Simulation summary

Formula	Symmetry	Method	Shear modulus [GPa]	Young's modulus [GPa]
trigonal Sc3Al2N4	P3m1	r2SCAN	128	307